Simulation summary

| Formula | Symmetry | Method | Average distance from the Se site to its 6 nearest neighbors [Å] |
|---|---|---|---|
| monoclinic BiIn₂SbSe₄ | P2/m, monoclinic | r2SCAN | 3.036 |